Calculated properties

Formula  Space group  Method  Result
trigonal BiAuS2  P3m1, trigonal  rev-vdW-DF2  unit cell volume 97.12 Å³; number of atoms in the cell 4; volume per atom 24.28 Å³
tetragonal Ti2W3Ru3  P4/mmm, tetragonal  r²SCAN  unit cell volume (Z = 1) 119.5 Å³; volume per atom 14.94 Å³
rhombohedral CaMg2Au2Zn2  R-3m, rhombohedral  r²SCAN  unit cell volume (hexagonal axes) 426.7 Å³; number of formula units Z 3
orthorhombic UAu2  Cmmm, orthorhombic  GGA-PBEsol  unit cell volume (6 atoms) 116.9 Å³
tetragonal TiTaC2  P4/mmm, tetragonal  PET-MAD-S 1.6 (machine-learned potential)  unit cell volume 42.71 Å³; number of atoms in the cell 4
tetragonal Al2Te5  I4/m, tetragonal  PET-OMAD-S (machine-learned potential)  unit cell volume (Z = 2) 425.6 Å³
tetragonal Pt4Pd3Sb  I4/mmm, tetragonal  PET-OMat-S (machine-learned potential)  unit cell volume (Z = 2) 257.3 Å³; volume per atom 16.08 Å³
tetragonal SrAu2CuSn  I-4m2, tetragonal  HSE  unit cell volume (Z = 2) 227.8 Å³
WC-type ZrSe  -  GFN1-xTB (tight binding)  unit cell volume (2 atoms) 44.42 Å³
CaPd4Bi12  Im-3  r2SCAN+rVV10  unit cell volume 964.2 Å³; number of atoms in the cell 34
orthorhombic Y3Pt5  Cmcm, orthorhombic  r²SCAN  unit cell volume 630.1 Å³; number of atoms in the cell 32
monoclinic ZnCd3Hg2Se4Te2  Cm, monoclinic  GGA-PBEsol  unit cell volume 701.0 Å³; number of atoms in the cell 24; volume per atom 29.21 Å³
monoclinic Zn3Al4O9  C2/c, monoclinic  HSE  unit cell volume 591.4 Å³; number of atoms in the cell 64; volume per atom 9.240 Å³
hexagonal Nb12InSnSi4C6  P-6, hexagonal  r²SCAN  unit cell volume 349.7 Å³; number of atoms in the cell 24
hexagonal LuGaO3  P63cm, hexagonal  r2SCAN+rVV10  unit cell volume (Z = 6) 351.0 Å³
orthorhombic YSc2B2N5  Immm, orthorhombic  SevenNet-0 (machine-learned potential)  unit cell volume 214.1 Å³; number of formula units Z 2